Compound	Space group	System	Functional	Remark	Result
tetragonal La$_2$InSb$_4$	P$\bar{4}$m2, No. 115	-	r²SCAN+rVV10	-	interband ε$_2$ at 3 eV 17; interband ε$_2$ at 5 eV 8.7
orthorhombic Ge$_{15}$Si	Fmm2, No. 42	neutral vacant germanium site (site 3 of 5), Ge-rich environment, 32 atoms per supercell	DFT-PBEsol	doubtful	formation energy E$_f$ 2.4 eV